According to r²SCAN, triclinic Ni4Pt2Ge [P1, #1] has an absolute local spin moment on Pt including SOC of 0.15 Bohr magnetons and a total m_s (with SOC) of 2.29 μB per formula unit. According to r2SCAN+U, orthorhombic FeAm2SbO7 [Imma, #74] has an absolute local spin moment on Fe including SOC of 4.03 Bohr magnetons, an absolute local spin moment on Am including SOC of 5.17 Bohr magnetons and a total m_s (with SOC) of 11.69 μB per formula unit. According to r2SCAN+U, monoclinic PbLaCoSbO6 [Pc, #7] has an absolute local spin moment on Co including SOC of 2.62 Bohr magnetons. At the r²SCAN level, tetragonal MoPd12Sn3 [P4/mmm, #123] shows an absolute local spin moment on Mo including SOC of 1.08 Bohr magnetons and a total m_s (with SOC) of 1.34 μB per formula unit. According to r2SCAN+U, trigonal MgPaPuO6 [P-31c, #163] has an absolute local spin moment on Pu including SOC of 2.59 Bohr magnetons and a total m_s (with SOC) of 2.84 μB per formula unit. At the r²SCAN level, tetragonal La2Ni4IrSn3 [P-4m2, #115] shows an absolute local spin moment on Ir including SOC of 0.40 Bohr magnetons and a total m_s (with SOC) of 0.98 μB per formula unit. At the r2SCAN+rVV10 level, trigonal CsSrPuCl6 [P-31c, #163] shows an absolute local spin moment on Pu including SOC of 4.55 Bohr magnetons and a total m_s (with SOC) of 4.86 μB per formula unit. At the r²SCAN level, TlNi2S2 [I4/mmm] shows an absolute local spin moment on Ni including SOC of 0.98 Bohr magnetons and an absolute local spin moment on S including SOC of 0.18 Bohr magnetons. According to r2SCAN+U, LiCr2TaO6 [R3] has an absolute local spin moment on Cr including SOC of 2.40 Bohr magnetons. According to r2SCAN+rVV10, monoclinic Tl4NpS4 [C2/m, #12] has an absolute local spin moment on Np including SOC of 2.78 Bohr magnetons and a total m_s (with SOC) of 2.87 μB per formula unit. At the r2SCAN+U level, monoclinic FrGdMo2O8 [P2/c, #13] shows an absolute local spin moment on Gd including SOC of 6.84 Bohr magnetons. According to r2SCAN+rVV10, monoclinic Rb2Mn2US6 [C2/m, #12] has an absolute local spin moment on Mn including SOC of 4.02 Bohr magnetons, an absolute local spin moment on U including SOC of 1.30 Bohr magnetons and a total m_s (with SOC) of 9.93 μB per formula unit. At the r2SCAN+U+rVV10 level, AgMnI4 [I-4] shows an absolute local spin moment on Mn including SOC of 4.42 Bohr magnetons and a total m_s (with SOC) of 4.19 μB per formula unit. At the r2SCAN+rVV10 level, orthorhombic La3CoSb [Pnma, #62] shows an absolute local spin moment on Co including SOC of 0.27 Bohr magnetons. At the r²SCAN level, Fe5Ir [P4/mmm] shows an absolute local spin moment on Ir including SOC of 0.79 Bohr magnetons and a total m_s (with SOC) of 14.84 μB per formula unit. At the r²SCAN level, rhombohedral Sr2YbPaO6 [R-3m, #166] shows an absolute local spin moment on Yb including SOC of 0.85 Bohr magnetons and a total m_s (with SOC) of 0.91 μB per formula unit. At the r2SCAN+rVV10 level, triclinic NaReH2Cl8 [P-1, #2] shows an absolute local spin moment on Re including SOC of 1.16 Bohr magnetons. According to r²SCAN, double perovskite La2NiIrO6 has an absolute local spin moment on Ni including SOC of 1.62 Bohr magnetons. At the r2SCAN+U level, cubic Ba2MnCmO6 [Fm-3m, #225] shows an absolute local spin moment on Mn including SOC of 2.87 Bohr magnetons, a magnitude of the Cm spin magnetic moment with spin-orbit coupling of 5.36 Bohr magnetons and a total m_s (with SOC) of 8.82 μB per formula unit. At the r2SCAN+rVV10 level, trigonal RbLiOsBr6 [P312, #149] shows an absolute local spin moment on Os including SOC of 1.14 Bohr magnetons. According to r²SCAN, HfFeRuGa [I-4m2] has an absolute local spin moment on Fe including SOC of 2.00 Bohr magnetons. According to r²SCAN, orthorhombic Mg2MnPt3 [Cmmm, #65] has an absolute local spin moment on Mn including SOC of 4.06 Bohr magnetons. According to r2SCAN+U, hexagonal AgNi2AuO4 [P-6m2, #187] has an absolute local spin moment on Ni including SOC of 1.34 Bohr magnetons, an absolute local spin moment on Au including SOC of 0.15 Bohr magnetons and a total m_s (with SOC) of 2.12 μB per formula unit. According to r2SCAN+U, trigonal AcFePtO6 [P312, #149] has an absolute local spin moment on Fe including SOC of 2.84 Bohr magnetons.